| Compound | Space group | Theory | Result |
|---|---|---|---|
| cubic AuIn2 intermetallic | Fm-3m | PET-MAD-S 1.6 (machine-learned potential) | volume of the conventional unit cell (12 atoms) 284.1 Å³; volume per atom 23.68 Å³ |
| GeSb2Se4 | R-3m | LDA | unit cell volume (hexagonal axes, 21 atoms) 487.6 Å³; volume per atom 23.22 Å³ |
| L12 Pt3Y | - | r²SCAN | volume of the conventional unit cell (4 atoms) 68.76 Å³ |
| monoclinic ZnMg2K3As3O12 | C2 | GGA-PBEsol | cell volume V 733.3 Å³; number of atoms in the cell 42 |